First-principles data

Within HSE06 hybrid DFT, TlYSe2 (space group P63/mmc) is found to have a computed E_gap of 1.74 eV.